{"compound": "Mg14NbSb", "space_group": "P-6m2, No. 187", "method": "r²SCAN", "electronic density of states N(E_F) with SO coupling [per eV per atom]": 0.50}
{"compound": "Cs2Li2PuO6", "space_group": "R-3m, No. 166", "method": "r²SCAN", "theoretical direct band gap with SOC [eV]": 0.36}
{"compound": "Ca3Zn4P2", "space_group": "P-62m", "method": "r²SCAN", "elastic constant C11 [GPa]": 76.0, "elastic constant C12 [GPa]": 39.0, "elastic constant C13 [GPa]": 49.3, "elastic constant C33 [GPa]": 138, "elastic constant C44 [GPa]": 61.8}
{"compound": "Ca2PdO4", "space_group": "Pbam, No. 55", "system": "Li_{Ca}", "method": "r2SCAN with HSE06 band edges", "remark": "further charges may be stable", "transition level ε(0/-1) measured from the VBM [eV]": 0.47, "transition level ε(0/-1) measured down from the CBM [eV]": 1.97}